Simulation summary

[r2SCAN+rVV10 with HSE06 band edges] In2MoO4(TeO3)2 (space group P21/c), F on O's site, site 4e at 0.08 0.05 0.33, in the growth that favours it most: formation energy with Fermi level in mid gap = 0.32 eV
[r2SCAN with HSE06 band edges] Cu₂HgSiSe₃S (space group Cm, #8), Se-on-S antisite, growth conditions giving the lowest defect formation energy (remark: Its formation energy is below zero at every Fermi level, so either the crystal takes up this defect in bulk, or a competing phase that would limit it isn't listed): formation energy with Fermi level in mid gap = -0.11 eV
[r2SCAN with HSE06 band edges] Mg2ZnSe2S (space group Cmc21), N on Se's site, in the growth that favours it most (remark: further charges may be stable): formation energy with Fermi level in mid gap = 1.81 eV
[r2SCAN with HSE06 band edges] In₃GaN₄ (space group Cm, #8), Ga-on-In antisite, 2a site (0, 0, 0), in equilibrium with the host's decomposition products: formation energy with Fermi level in mid gap = 0.01 eV
[r2SCAN with HSE06 band edges] tetragonal SrSnO3 (space group I4/mcm), interstitial Sn, in the growth that favours it most (remark: further charges may be stable): formation energy with Fermi level in mid gap = 3.93 eV
[r2SCAN with HSE06 band edges] Ca₃Al₂Si₃O₁₂ (space group Ia-3d, #230), N dopant on an O site, growth conditions giving the lowest defect formation energy: formation energy with Fermi level in mid gap = 1.99 eV
[r2SCAN with HSE06 band edges] LaPdSbO₆ (space group P312, #149), Mg dopant on a La site, at the chemical potentials of the host's decomposition phases (remark: further charges may be stable): formation energy with Fermi level in mid gap = 2.42 eV
[r2SCAN with HSE06 band edges] Ca₅Ge₃O₁₁ (space group P-1, #2), H at an interstitial site, growth conditions giving the lowest defect formation energy: formation energy with Fermi level in mid gap = 0.44 eV
[r2SCAN with HSE06 band edges] AgAuO₂ (space group P2₁/c, #14), S dopant on an O site, at the chemical potentials of the host's decomposition phases: formation energy with Fermi level in mid gap = 5.55 eV
[r2SCAN with HSE06 band edges] Zn₄P₆N₁₂S (space group I-43m, #217), vacancy on the Zn sublattice, at the chemical potentials of the host's decomposition phases: formation energy with Fermi level in mid gap = 1.79 eV
[r2SCAN with HSE06 band edges] Mg6SnO8 (space group Fm-3m), Co on Sn's site, in the growth that favours it most (remark: The perfect crystal gains by a distortion that a defect or a carrier set off in another calculation, so it is probably unstable at 0 K, and these numbers are for the undistorted form; Its formation energy is below zero at every Fermi level, so either the crystal takes up this defect in bulk, or a competing phase that would limit it isn't listed): formation energy with Fermi level in mid gap = -0.79 eV
[r2SCAN with HSE06 band edges] CuMg2InS4 (space group I-42m), Mg on Cu's site, in the growth that favours it most (remark: further charges may be stable): formation energy with Fermi level in mid gap = -0.02 eV
[r2SCAN with HSE06 band edges] LaYZn₂As₂O₂ (space group P4mm, #99), vacancy on the Y sublattice, growth conditions giving the lowest defect formation energy: formation energy with Fermi level in mid gap = 2.58 eV
[r2SCAN+rVV10 with HSE06 band edges] AcBi3S6 (space group P21/m), Bi vacancy, site 2e at 0.06 0.25 0.16, in the growth that favours it most (remark: further charges may be stable): formation energy with Fermi level in mid gap = 1.76 eV
[r2SCAN with HSE06 band edges] monoclinic Li₃BN₂, Co dopant on a Li site, crystallographic site 4e at (0.24, 0.21, 0.31), synthesis conditions most favoring the defect: formation energy with Fermi level in mid gap = 2.05 eV
[r2SCAN+rVV10 with HSE06 band edges] SrTeSe2 (space group Pm), interstitial H, in the growth that favours it most: formation energy with Fermi level in mid gap = 1.24 eV
[r2SCAN with HSE06 band edges] BaMo₄O₈(PO₄)₂ (space group I-42m, #121), Ba self-interstitial, growth conditions giving the lowest defect formation energy (remark: further charges may be stable): formation energy with Fermi level in mid gap = 3.28 eV
[r2SCAN with HSE06 band edges] AgZn2AlS4 (space group I-42m), Ni on Zn's site, in the growth that favours it most: formation energy with Fermi level in mid gap = 0.36 eV
[r2SCAN with HSE06 band edges] Tm₃B₅O₁₂ (space group Pmna, #53), F dopant on an O site, Wyckoff position 4h (0, 0.24, 0.93), at the chemical potential limit most favourable to the defect: formation energy with Fermi level in mid gap = 0.31 eV
[r2SCAN+rVV10 with HSE06 band edges] BaSr2As2 (space group P-3m1), interstitial Sr, in the growth that favours it most (remark: further charges may be stable): formation energy with Fermi level in mid gap = 0.50 eV
[r2SCAN with HSE06 band edges] ScWN₃ (space group P2₁/m, #11), O dopant on a N site, 2e site (0.21, 0.25, 0.61), in equilibrium with the decomposition products of the host: formation energy with Fermi level in mid gap = -0.05 eV
[r2SCAN with HSE06 band edges] BaLa2O4 (space group Fd-3m), interstitial H, in the growth that favours it most: formation energy with Fermi level in mid gap = 0.69 eV
[r2SCAN with HSE06 band edges] wurtz-stannite Cu₂HgSiSe₄, vacancy on the Si sublattice, growth conditions giving the lowest defect formation energy (remark: further charges may be stable): formation energy with Fermi level in mid gap = 2.29 eV
[r2SCAN with HSE06 band edges] BaGa(BO₃)F₂ (space group P6₃/m, #176), vacancy on the Ga sublattice, growth conditions giving the lowest defect formation energy: formation energy with Fermi level in mid gap = 3.17 eV